{"formula": "Zr4N3", "sg": "C2/m", "xc": "GGA-PBEsol", "net magnetic moment [μB/formula unit]": 0.00}
{"formula": "V4Ni2N", "sg": "Fd-3m", "xc": "r2SCAN meta-GGA", "magnetic moment per formula unit [μB]": 0.00}